With r2SCAN, we obtain for CsH2F3 [#19] a largest longitudinal e of 0.00 C/m², a largest longitudinal d of 0.3 pC/N, a largest shear d of 6.5 pC/N, a size of hydrostatic d of 0.0 pC/N, a largest thickness coupling k2 of 0.0 % and a largest shear thickness coupling k2 of 0.1 %.

With r2SCAN+rVV10 and r2SCAN, we obtain for In2ZnSe3S [#1] a largest longitudinal e of 0.29 C/m², a largest longitudinal d of 5.3 pC/N, a largest shear d of 9.1 pC/N, a size of hydrostatic d of 0.2 pC/N, a largest longitudinal g of 58.5 mV m/N and a largest thickness coupling k2 of 1.2 %.

Calculations on CuNiSbS3 [P212121] with r2SCAN yield a largest longitudinal e of 0.05 C/m², a largest longitudinal d of 1.4 pC/N, a largest shear d of 8.4 pC/N, a size of hydrostatic d of 0.0 pC/N, a largest longitudinal g of 5.9 mV m/N and a largest thickness coupling k2 of 0.0 %.

With r2SCAN and HSE06, we obtain for CuZnW2O8 [P1] a largest longitudinal e of 1.65 C/m², a largest longitudinal d of 25.5 pC/N, a largest shear d of 30.3 pC/N, a size of hydrostatic d of 14.6 pC/N, a largest longitudinal g of 144 mV m/N and a largest thickness coupling k2 of 15.6 %.